[DFT-r2SCAN] AlIn5P2As3Sb (space group Pm): mean separation ⟨d⟩ between indium and its 4 closest neighbors = 2.648 Å, mean separation ⟨d⟩ between aluminum and its 4 closest neighbors = 2.470 Å